Calculated properties

GeBSe4 in I4_1/a was studied in r2SCAN+rVV10, where its number of electrons in occupied 4s states per Ge atom equals 1.3, its occupied Ge 4s band center relative to the Fermi level equals -10.10 eV, its number of electrons in occupied 4p states per Ge atom equals 2.3, its number of electrons in occupied 2p states per B atom equals 2.4, its number of electrons in occupied 4p states per Se atom equals 4.2 and its occupied Se 4p band center relative to the Fermi level equals -3.18 eV.
Within HSE12s, HfMnPd6 in P4/mmm is found to have a near-Fermi-level density of states (DOS, window half-width ≈ 0.2 eV) of 0.353 states/eV per atom, a spin polarization near the Fermi level of -5.42 % and a maximum site-projected spin moment of 4.593 μ_B.
Cs3AuGe4 in Pmmn was studied in r2SCAN, where its G equals 9.3 GPa, its Young's modulus equals 23.9 GPa, its Poisson's ratio equals 0.28, its crystallographic density D_x equals 4.99 g/cm³, its inverse volume compressibility equals 17.0 GPa and its Ranganathan–Ostoja-Starzewski anisotropy index equals 1.7.
Within HSE06, Mn2Ti3V(PO4)6 in P1 is found to have a maximum absolute site-projected moment within Mn spheres of 4.37 μ_B, a maximum absolute site-projected moment within V spheres of 1.53 μ_B and a maximum absolute site-projected moment within Ti spheres of 0.69 μ_B.
Within r2SCAN, LiLa2S3 in Pnma is found to have a G of 42 GPa and a Young's modulus of 105 GPa.
Within r2SCAN, Ca2Pt4SnGe3 in P-4m2 is found to have a ΔH_f of -0.81 eV/atom.
Sc5SnSi2 in I4/mcm was studied in r2SCAN, where its electronic density of states at the Fermi level N(E_F) equals 0.94 per eV per atom.
Ni2In2O5 in P-1 was studied in r2SCAN+U, where its crystallographic density D_x equals 7.00 g/cm³.